Ba2FeTiO6 (Fm-3m)
functional: r2SCAN+U shifted to the HSE06 gap
direct absorption at 589 nm: 38 per μm
efficiency of an ideal solar cell 0.5 μm thick by direct absorption: 20.9 %

L21 Co₂TiGa
functional: PBEsol
lattice constant a: 5.754 Å
observed: a = 5.85 Å (Heusler)

orthorhombic Ti₂Ni₃Rh₃ (#47)
functional: r²SCAN
states at the Fermi level: 0.46 per eV per atom

orthorhombic Hf₆C₄P (#63)
functional: r²SCAN
calculated band gap with spin-orbit coupling: 0.00 eV

orthorhombic Ta₄Nb₄MnFe (#65), +2.4% uniaxial deformation along [010]
functional: PBEsol
volume: 16.2 Å³/atom

tetragonal LaInSn₆ (#123)
functional: r²SCAN
states at the Fermi level: 0.37 per eV per atom

tetragonal Ba₂MgAu₃In₄ (#115)
functional: r²SCAN
width of hyperbolic range: 0.00 eV
mean interband ε2 from 800 to 2500 nm: 25

orthorhombic SrAg₇Zn₅ (#44)
functional: r²SCAN
resistivity times mean free path along worst axis: 13.8 ×10⁻¹⁶ Ω m²

RbK2AsO4 (I-42m)
functional: r²SCAN
electrons per atom (filled shells, Rb 4p): 6.0
band centre from the valence band top (filled shells, Rb 4p): -9.68 eV
electrons per atom (filled shells, K 3p): 6.0
band centre from the valence band top (filled shells, K 3p): -11.61 eV
electrons per atom (filled shells, As 4s): 0.5
band centre from the valence band top (filled shells, As 4s): -7.09 eV

orthorhombic Si₂N₂O (disilicon dinitride oxide) (#36), (B_Si–B_Si) defect complex
functional: HSE06
binding energy (positive if they attract) (B_Si(-1) + B_Si(0) → B_Si–B_Si(-1)): 0.57 eV
binding energy (positive if they attract) (B_Si(-1) + B_Si(-1) → B_Si–B_Si(-2)): -0.87 eV

rhombohedral Te₂As₂S (#166)
functional: r2SCAN+D3(BJ)
lowest optical phonon at the zone centre (negative if imaginary): 47.25 cm⁻¹

rhombohedral CaS₂O₆ (#146)
functional: r2SCAN+rVV10 shifted to the HSE06 gap
refractive index at long wavelengths: 1.57
electronic permittivity: 2.47
refractive index at 589 nm: 1.59
birefringence at long wavelengths: 0.025
birefringence at 589 nm: 0.022
Abbe number: 58

cubic Ti₃GaH (#221)
functional: r²SCAN
calculated band gap: 0.00 eV

orthorhombic Cs₂ZnBr₄ (cesium tetrabromozincate) (#62), (100)-oriented surface, terminated by Cs over 2 Br, Br, Zn and Cs, from the bulk band edges
functional: HSE06
surface ionization energy: 7.08 eV

rhombohedral CaLa₂ZrO₆ (#146), temp. 300 K
functional: r²SCAN
median free path (heat carriers): 96 nm
median speed (heat carriers): 3.0 km/s
median lifetime (heat carriers): 25 ps

monoclinic LiAl(NH₂)₄ (lithium tetraamidoaluminate) (#14), Va_N defect, Wyckoff position 4e at (0.21, 0.54, 0.23), chemical potentials fixed by the host's decomposition products
functional: r2SCAN+rVV10 with HSE06 band edges
remark: further charges may be stable
formation energy with Fermi level in mid gap: 1.82 eV